First-principles data

With r2SCAN+rVV10 with HSE06 band edges, we obtain for chromium at the tellurium position in TeO2 (C2/c, no. 15) (at the allowed chemical potentials that minimize its formation energy) a ΔEf(q = -4) with the Fermi energy at the VBM of 15.17 eV.